Na2Mg(CO3)2 in R-3, no. 148 was studied in DFT-r2SCAN, where its total magnetic moment equals 0.00 μB/formula unit.

MnAg8Cu2 in C2/m was studied in DFT-r2SCAN (remark: another spin order may be lower), where its net moment per formula unit equals 4.38 μB.

Ca4Ni9O17 in C2, no. 5 was studied in PBE+U (remark: another spin order may be lower), where its magnetic moment per formula unit equals 14.01 μB.

Within DFT-r2SCAN, CrAu7Bi in P4mm, no. 99 is found to have a magnetic moment per formula unit of 0.00 μB.

MnSn4Te2Se3 in Cm, no. 8 was studied in OFR2 (remark: another spin order may be lower), where its total magnetic moment equals 5.0 μB/formula unit.

Within r²SCAN+rVV10, K3Tc4O12 in Im-3m, no. 229 is found to have a magnetic moment of 0.00 μB per formula unit.

Within mBEEF, UPdBi2 in P4/nmm, no. 129 is found to have a magnetic moment of 0.00 μB/formula unit.

Au2Ga2Sn in P63/mmc, no. 194 was studied in DFT-r2SCAN, where its magnetic moment equals 0.00 μB/formula unit.

CoAl (cobalt aluminide) in R-3m, no. 166 was studied in DFT-PBE (remark: another spin order may be lower), where its net moment m per formula unit equals 0.78 μB.

Pd2B in Pnnm, no. 58 was studied in DFT-r2SCAN, where its total spin moment equals 0.00 μB per formula unit.

Within DFT-r2SCAN, MgNi in P4/mmm, no. 123 is found to have a total magnetic moment of 0.00 μB/formula unit.

Within DFT-PBEsol, CaGe2S2 in P-3m1, no. 164 is found to have a total magnetic moment per formula unit of 0.00 μB.

Within DFT-r2SCAN, YAl4N5 in Cmmm, no. 65 is found to have a total magnetic moment of 0.00 μB/formula unit.

V2Re in I4/mmm was studied in BEEF-vdW, where its net magnetic moment equals 0.00 μB per formula unit.

MgAl2S4 (magnesium thioaluminate) in I-4, no. 82 was studied in DFT-PBE, where its magnetic moment equals 0.00 μB per formula unit.

Within DFT-r2SCAN, GdVB4 in Cmmm is found to have a total spin moment per formula unit of 6.91 μB.

GdCu2I4Br in I4/m, no. 87 was studied in r²SCAN+rVV10, where its net moment equals 0.00 μB/formula unit.

La2FeScO6 in P4/mmm was studied in DFT-PBEsol (remark: another spin order may be lower), where its total magnetic moment per formula unit equals 2.43 μB.

CeCo4P2 in Cmmm was studied in DFT-r2SCAN, where its total magnetic moment equals 5.26 μB per formula unit.

Within DFT-r2SCAN, Sr2MnOS3 in Cmc21, no. 36 is found to have a magnetic moment of 0.00 μB/formula unit.

BaSrNH in R3m was studied in r²SCAN+rVV10, where its magnetic moment equals 0.00 μB per formula unit.

Within DFT-r2SCAN, SrMn2PtTe6 in Pm, no. 6 is found to have a net magnetic moment of 0.01 μB/formula unit.

CeZnSi in P-6m2, no. 187 was studied in DFT-r2SCAN, where its net magnetic moment equals 0.00 μB/formula unit.

Within r²SCAN+rVV10, Ca2TiO4 in I4/mmm is found to have a total spin moment of 0.00 μB/formula unit.